## Lu2MgCrO6 in P-1
HSE results
calculated E_g (direct): 2.71 eV

## La3CuAg2 in Cmmm
r²SCAN results
V_zz(Cu): 1.54 ×10²¹ V/m²
η of the EFG at Cu: 0.95
Cu quadrupolar coupling constant C_Q (absolute value): 8.18 MHz
Cu NQR frequency ν_NQR (highest line): 4.66 MHz
V_zz(Ag): -1.06 ×10²¹ V/m²
η of the EFG at Ag: 0.19

## Mg3PtAl3Si2 in P-62m
HSE results
calculated energy gap: 0.00 eV

## Sr2Nb2O7 in Cmcm, Nb 3d5/2 XPS peak
HSE results
VBM-referenced binding energy (BE): 203.19 eV

## Rb2BrClF8 in Immm
r²SCAN results
VB1–VB2 splitting: 0.49 eV

## Na3Li3ZnF8 in R-3m
r2SCAN with spin–orbit coupling results
valence-band spin splitting: 0.00 meV
valence-band spin-splitting coefficient α: 0.00 eV Å
spin-splitting energy ΔE (CB): 0.00 meV
coefficient α of the linear-in-k spin splitting in the conduction band: 0.00 eV Å

## MgPd(110) (Pm-3m)/LaZn(110) (Pm-3m) stack
r2SCAN+rVV10 results
work of separation: 2.04 J/m^2
minimum interfacial distance: 2.59 Å
CPD: 1.07 eV

## CaSnO3 in P21/c
r2SCAN shifted to the HSE06 gap results
threshold energy for direct absorption of 1 per micrometer: 4.36 eV
calculated onset energy in excess of the band gap E_g: 0.11 eV
threshold energy for direct absorption of 10 per micrometer: 5.30 eV
direct-transition absorption coefficient α(589 nm): 0.00 per μm
photovoltaic efficiency limit of a 0.5 μm film from direct optical transitions: 0.0 %

## Sc2Pt2Al in Immm
OFR2 results
near-Fermi-level density of states (DOS, window half-width ≈ 0.2 eV): 0.641 states/eV per atom

## K2CeCuCl8 in P-1
r2SCAN+U+rVV10 results
convex hull distance ΔE_hull: 46 meV atom⁻¹
crystallographic density D_x: 2.79 g cm⁻³

## orthorhombic RuB2, Ga on the B site, x_Ga = 25%
DFT-LDA results
near-Fermi-level density of states (DOS, window half-width ≈ 0.4 eV): 0.308 states/eV per atom

## AlB12C2 in Cm, 600 K
r²SCAN results
cubic anharmonicity of the forces at classical thermal amplitudes as a percentage of the harmonic term: 17
four-phonon scattering as a percentage of all scattering of heat-carrying phonons: 5
percentage of lattice thermal conductivity from wave-like tunnelling: 5

## NaMnInF6 in P42nm
r2SCAN+U results
calculated E_g (direct): 3.10 eV

## MoPt2-type CrNi2
HSE results
calculated energy gap: 0.00 eV

## TiNbPd4 in Pmmm
r²SCAN results
D(E_F): 0.67 per eV per atom

## ZrV2SnSe8 in P-3m1, (0001)-layered antiferromagnetic order
rev-vdW-DF2 results
calculated energy gap: 0.00 eV

## InP–InSb0.125P0.875 heterointerface, coherently strained to (001)-oriented InP
HSE06 with spin–orbit coupling results
CBO (InSb0.125P0.875 relative to InP): -0.094 eV
VBO (InP relative to InSb0.125P0.875): -0.365 eV
calculated band gap E_g of InP: 1.384 eV
calculated band gap E_g of InSb0.125P0.875: 0.925 eV

## Tl3CdMn2F9 in P-3m1
r2SCAN+U shifted to the HSE06 gap results
threshold energy for direct absorption of 1 per micrometer: 4.26 eV
calculated onset energy in excess of the band gap E_g: 0.33 eV
threshold energy for direct absorption of 10 per micrometer: 5.67 eV
direct-transition absorption coefficient α(589 nm): 0.00 per μm
photovoltaic efficiency limit of a 0.5 μm film from direct optical transitions: 0.0 %

## TaW3N6 in P-31m
r²SCAN results
crystallographic density D_x: 11.76 g cm⁻³
energy of cohesion: 6.48 eV atom⁻¹
Fermi-level density of states: 0.161 per eV per atom

## Sr4Ga3Al in Pmm2
r²SCAN results
real part of the dielectric function at 633 nm: -0.12
dielectric loss factor ε″ at 633 nm wavelength: 11

## La2CoRu in Amm2
r²SCAN results
crystallographic density D_x: 7.33 g cm⁻³
energy above the convex hull of competing phases: 178 meV atom⁻¹
energy of cohesion: 4.78 eV atom⁻¹
Fermi-level density of states: 0.74 per eV per atom

## MgHfN2 in R-3m, holes in the valence band
r2SCAN with spin–orbit coupling results
S (600 K, doping 1e+18 cm⁻³): 689 μV K⁻¹
S (600 K, doping 1e+19 cm⁻³): 492 μV K⁻¹
S (600 K, doping 1e+20 cm⁻³): 303 μV K⁻¹
S (600 K, doping 1e+21 cm⁻³): 137 μV K⁻¹

## Cs3Pb2PaO6 in P-3m1
r²SCAN results
VB1–VB2 splitting: 0.19 eV

## La5NO2SeS3 in Cm
r²SCAN results
atomic volume: 22.7 Å3/atom